{"compound": "rhombohedral AgNbO3", "space_group": "R3c", "method": "BLYP", "cell volume V (hexagonal axes) [Å³]": 395.5, "number of formula units Z": 6, "volume per atom [Å³]": 13.18}
{"compound": "monoclinic GeSiO4", "space_group": "P2_1/c", "method": "MACE-MPA-0 (machine-learned potential)", "cell volume V [Å³]": 106.4, "number of atoms in the cell": 12}
{"compound": "tetragonal La2HfRh4Si3", "space_group": "P-4m2", "method": "PBEsol", "cell volume V [Å³]": 180.0, "number of formula units Z": 1, "volume per atom [Å³]": 18.00}
{"compound": "NbTiSi", "space_group": "Fmmm", "method": "HSE06", "cell volume V [Å³]": 377.2, "number of formula units Z": 8}
{"compound": "TiWPt2Si4", "space_group": "P2/m", "method": "PBEsol", "cell volume V (Z = 1) [Å³]": 116.3}
{"compound": "tetragonal ScCu5Ga2", "space_group": "P4/mmm", "method": "r²SCAN", "cell volume V [Å³]": 107.5, "number of formula units Z": 1}
{"compound": "monoclinic C10H10F2N2O4", "space_group": "P2_1", "method": "r²SCAN+rVV10", "cell volume V (56 atoms) [Å³]": 495.6}
{"compound": "tetragonal SrHfBi2Sb4", "space_group": "P4/mmm", "method": "MACE-MPA-0 (machine-learned potential)", "cell volume V (8 atoms) [Å³]": 225.0}
{"compound": "orthorhombic Mn2Os3Si", "space_group": "Cmcm", "method": "r²SCAN", "cell volume V [Å³]": 314.2, "number of formula units Z": 4}
{"compound": "A-type Lu2O3", "space_group": "P-3m1", "method": "PW91", "cell volume V (Z = 1) [Å³]": 65.22}
{"compound": "black orthorhombic CsPbI3", "method": "PBE", "cell volume V [Å³]": 969.4, "number of atoms in the cell": 20}
{"compound": "orthorhombic Pb2ZrO6", "space_group": "Cmmm", "method": "HSE06", "cell volume V [Å³]": 484.6, "number of atoms in the cell": 36, "volume per atom [Å³]": 13.46}
{"compound": "RbKTe", "space_group": "P4/nmm", "method": "SevenNet-0 (machine-learned potential)", "cell volume V (Z = 2) [Å³]": 274.7}
{"compound": "tetragonal SrNiIrSn2", "space_group": "I-4m2", "method": "r²SCAN", "cell volume V (Z = 2) [Å³]": 222.4}
{"compound": "L21 HfPd2Al", "method": "LDA", "cell volume V (16 atoms) [Å³]": 250.0}
{"compound": "monoclinic Zr6CP5", "space_group": "C2/m", "method": "SevenNet-l3i5 (machine-learned potential)", "cell volume V (Z = 2) [Å³]": 423.1}
{"compound": "monoclinic NbPd3Te3", "space_group": "P2_1/m", "method": "r²SCAN+rVV10", "cell volume V (Z = 2) [Å³]": 324.7}
{"compound": "trigonal Ga2AsSb", "space_group": "P3m1", "method": "PET-MAD-S 1.6 (machine-learned potential)", "cell volume V [Å³]": 103.4, "number of formula units Z": 1}
{"compound": "trigonal Fe2CoNi3", "space_group": "P-3m1", "method": "MACE-MPA-0 (machine-learned potential)", "cell volume V [Å³]": 67.63, "number of atoms in the cell": 6, "volume per atom [Å³]": 11.27}
{"compound": "cubic K3Bi", "method": "PBEsol", "cell volume V (16 atoms) [Å³]": 621.6, "volume per atom [Å³]": 38.85}
{"compound": "cubic SnSF", "space_group": "P2_13", "method": "r²SCAN", "cell volume V [Å³]": 230.0, "number of formula units Z": 4}
{"compound": "WMoGe2Si2", "space_group": "Amm2", "method": "PBEsol", "cell volume V [Å³]": 169.0, "number of formula units Z": 2}
{"compound": "cubic MnCo2", "space_group": "Fd-3m", "method": "r²SCAN", "cell volume V [Å³]": 294.2, "number of atoms in the cell": 24}
{"compound": "orthorhombic SrCaGa2", "space_group": "Amm2", "method": "PET-MAD-S 1.6 (machine-learned potential)", "remark": "doubtful: it relaxed to a cell whose proportions differ from the given one's by over 8%", "cell volume V [Å³]": 230.5, "number of formula units Z": 2, "volume per atom [Å³]": 28.81}
{"compound": "monoclinic Lu6In5BO18", "space_group": "Cm", "method": "r²SCANh", "cell volume V [Å³]": 773.4, "number of formula units Z": 2}
{"compound": "hcp Ti", "method": "revTPSS", "cell volume V [Å³]": 33.88, "number of atoms in the cell": 2, "volume per atom [Å³]": 16.94}
{"compound": "K4Na2PBi", "space_group": "P-6m2", "method": "HISS", "cell volume V (8 atoms) [Å³]": 280.0}
{"compound": "trigonal Ir2Ni", "space_group": "P-3m1", "method": "HSE06", "remark": "doubtful", "cell volume V [Å³]": 40.20, "number of atoms in the cell": 3, "volume per atom [Å³]": 13.40}
{"compound": "tetragonal Ba2SiP4", "space_group": "I-42d", "method": "r²SCAN", "cell volume V [Å³]": 731.4, "number of atoms in the cell": 28}
{"compound": "NiAs-type TiSe", "method": "LDA", "cell volume V (Z = 2) [Å³]": 64.63}
{"compound": "tetragonal Ge3C", "space_group": "P-4m2", "method": "PBEsol", "cell volume V (8 atoms) [Å³]": 135.0}
{"compound": "cubic CaLa2O4", "space_group": "Fd-3m", "method": "MS1", "cell volume V (Z = 8) [Å³]": 1049}